With hybrid DFT (HSE06), we obtain for Mg2Cd3TeS4 [Cm, monoclinic] a computed minimum direct energy gap of 1.85 eV.
Calculations on Hg(BF4)Cl [C2/m, monoclinic] with r2SCAN+rVV10 yield an effective mass of electrons of 0.81 m_e.
With DFT (r2SCAN), we obtain for SrLa2In6 [P6/mmm] (remark: metallic, and in good metals electrons carry most of the heat) a ratio of bulk to shear moduli (K/G) of 1.55, a P-wave velocity V_P of 3.64 km s⁻¹, a shear wave velocity of 2.14 km s⁻¹, a mean acoustic wave velocity of 2.38 km s⁻¹, a Debye temp. of 231 K and a theoretical minimum κ_L of 0.47 W/(m·K).
Calculations on rock-salt holmium nitride with DFT (r2SCAN) yield a mean polar LO phonon energy of 66 meV.
With DFT (r2SCAN), we obtain for Ca3Pd6Ga2 [Im-3m] an unscreened plasma frequency of 3.85 eV, a v_F,rms of 5.17 ×10⁵ m/s and a ρ·λ of 17.8 ×10⁻¹⁶ Ω m².
Calculations on an O-site vacancy in La3AgO6 [P2/m, monoclinic] (site 2l at 0.5 0.25 0.5, in equilibrium with the phases into which the crystal would decompose) with r2SCAN with HSE06 band edges (remark: further charges may be stable) yield a defect formation energy of the +2 charge state for E_F at the valence band edge of -1.90 eV.
With DFT (r2SCAN), we obtain for BaTaAsO6 [P312] a magnitude of C_Q(Ta) of 1139 MHz, a frequency of the uppermost Ta NQR line of 244 MHz, an EFG V_zz (As) of -1.22 ×10²¹ V/m², an asymmetry parameter η of the As EFG tensor of 0.00, a magnitude of C_Q(As) of 9.19 MHz and a frequency of the uppermost As NQR line of 4.59 MHz.
Calculations on AgInAl4Te8 [C2, monoclinic] with r2SCAN+rVV10 yield a Te 5s electron count per atom (filled states) of 1.7, a Te 5s-band center vs. VBM (occupied states) of -11.07 eV, a Te 5p electron count per atom (filled states) of 4.4 and a Te 5p-band center vs. VBM (occupied states) of -2.51 eV.